Calculated properties

- MgRu2Ge2 (I4/mmm): PET-OMAD-S (machine-learned potential) conventional cell volume 167.8 Å³, number of formula units Z 2
- Mn<sub>2</sub>GeS<sub>4</sub> (I-42m): GGA-PBEsol conventional cell volume (Z = 2) 287.8 Å³
- ZrRuPtZn (Pmmm): r2SCAN+rVV10 conventional cell volume 61.78 Å³, number of atoms in the cell 4
- ScNb2B6 (P6/mmm): DFT-LDA conventional cell volume 80.76 Å³, number of atoms in the cell 9
- MnCo<sub>5</sub>Al<sub>4</sub> (R-3m): r²SCAN conventional cell volume (hexagonal axes) 342.3 Å³, number of atoms in the cell 30
- La<sub>6</sub>Al<sub>11</sub>TaO<sub>28</sub> (C2): r²SCAN conventional cell volume (92 atoms) 1145 Å³
- rhombohedral Al2GaInS6 (R3): GGA-PBE conventional cell volume (hexagonal axes) 574.1 Å³, number of formula units Z 3
- TaF3 (Immm): r2SCAN+rVV10 conventional cell volume 98.56 Å³, number of formula units Z 2
- Sn<sub>2</sub>CO<sub>2</sub> (I-4m2): GGA-PBEsol conventional cell volume 142.2 Å³, number of formula units Z 2
- Zr3SnO4F6 (Fm-3m): r²SCAN conventional cell volume (112 atoms) 1301 Å³
- FrYTe<sub>2</sub> (P6<sub>3</sub>/mmc): DFT-LDA conventional cell volume 297.2 Å³, number of atoms in the cell 8, volume per atom 37.16 Å³
- Cu<sub>2</sub>BiSbTe<sub>4</sub> (P2<sub>1</sub>/m): PBE+D4 conventional cell volume (Z = 2) 468.4 Å³
- Ti<sub>4</sub>CoAlN<sub>2</sub> (P-6m2): GGA-PBEsol conventional cell volume 96.48 Å³, number of formula units Z 1
- Ta<sub>4</sub>VCN<sub>4</sub> (P3m1): r²SCAN conventional cell volume (10 atoms) 105.0 Å³
- yavapaiite-type BaGeP<sub>2</sub>O<sub>8</sub>: r²SCAN conventional cell volume (Z = 2) 312.3 Å³
- Ca<sub>4</sub>Cd (I4/m): DFT-LDA conventional cell volume (Z = 2) 339.8 Å³
- KCdCl<sub>3</sub> (Pnma): r²SCAN conventional cell volume (Z = 4) 518.6 Å³
- CoCu6 (C2/m): GGA-PBEsol conventional cell volume 156.4 Å³, number of atoms in the cell 14
- RbTlBa<sub>2</sub>Br<sub>6</sub> (R3): r2SCAN-L conventional cell volume (hexagonal axes) 1301 Å³, number of formula units Z 3, volume per atom 43.36 Å³
- AlTaO4 (Cmc21): PET-OMat-S (machine-learned potential) conventional cell volume 293.9 Å³, number of atoms in the cell 24
- Ba<sub>24</sub>HgHf<sub>5</sub>O<sub>34</sub>(O<sub>2</sub>) (P1): r2SCAN0 conventional cell volume (66 atoms) 1210 Å³
- ordered Cs<sub>0.25</sub>Na<sub>0.75</sub>I (Pm-3m): GGA-PBEsol conventional cell volume (8 atoms) 328.7 Å³
- Hf<sub>2</sub>S (P6<sub>3</sub>/mmc): r²SCAN conventional cell volume (Z = 2) 114.8 Å³
- RbNa<sub>2</sub>AgO<sub>2</sub> (Pnnm): HSE conventional cell volume 230.4 Å³, number of atoms in the cell 12, volume per atom 19.20 Å³